Computed values

Within r2SCAN, Sm-124 (Cu4SmBa2O8) (remark: 4f moments left out) is found to have a magnetic moment of 0.00 μB per formula unit. molybdenum sulfide selenide in P-3m1 was studied in r2SCAN+D4, where its magnetic moment per formula unit equals 0.00 μB. Within HSE06, FeLa2Ge4 in Amm2 (remark: other calculations of this phase find no net moment) is found to have a net moment of 2.7 μB/formula unit. Within r2SCAN, Rh4Ni2Nb3B6 in P1 is found to have a total magnetic moment of 0.00 μB per formula unit. Within HSE06, CrSbF6 in R-3 (remark: doubtful: it relaxed to a cell whose proportions differ from the given one's by over 8%; another spin order may be lower) is found to have a magnetic moment of 3.00 μB per formula unit. InHfBaP3 in Cmcm was studied in r2SCAN, where its total magnetic moment equals 0.00 μB per formula unit. Within r2SCAN, Sc4Ge2O4Te in C2/c is found to have a magnetic moment per formula unit of 0.00 μB. CoZrHfSi2 in I-4m2 was studied in HSE06 (remark: another spin order may be lower), where its magnetic moment equals 1.74 μB/formula unit. LiThCu4 in F-43m was studied in PBE, where its net moment m per formula unit equals 0.00 Bohr magnetons. AgCuGaF6 in C2/c was studied in r2SCAN, where its net magnetic moment equals 0.00 μB/formula unit. lead hafnate in P4mm was studied in r2SCAN, where its total magnetic moment equals 0.00 μB per formula unit. Within r2SCAN+rVV10, NbHgS2 in P-6m2 is found to have a total magnetic moment per formula unit of 0.00 μB.